Q: What does r²SCAN, with independent particles give for Sc5O5N (#12)?
A: The film's extinction coefficient k at 193 nm is 0.71 and the film's refractive index n at 193 nm is 2.56.

Q: What does r²SCAN, with independent particles give for A15 Mo3Ge (#223)?
A: The film's extinction coefficient k at 193 nm is 2.68, the film's refractive index n at 193 nm is 2.00 and the thickness for an optical density of 3 at 193 nm is 39 nm.

Task: estimate the r²SCAN+rVV10, with independent particles result for CaIn2Bi (#129).
Answer: film's extinction coefficient k at 193 nm 1.84 and film's refractive index n at 193 nm 0.70

Q: What does r²SCAN, with independent particles give for trinickel phosphide (Ni3P) (#62)?
A: The film's extinction coefficient k at 193 nm is 1.58 and the film's refractive index n at 193 nm is 1.91.